Computed values

monoclinic Cu8MnSn3Se4S8 (space group Cm)
functional: DFT-r2SCAN
conventional cell volume: 987.8 Å³
number of atoms in the cell: 48

trigonal ordered In0.5Sc0.5N (space group P3m1)
functional: MACE-MPA-0+D3(BJ) (machine-learned potential)
cell volume (4 atoms): 59.31 Å³

Ag2TeI6 (space group R-3)
functional: DFT (LDA)
cell volume V (hexagonal axes): 875.1 Å³
number of atoms in the cell: 27

orthorhombic Hf5C4P (space group Immm)
functional: DFT-PBEsol
volume of the conventional unit cell (20 atoms): 265.4 Å³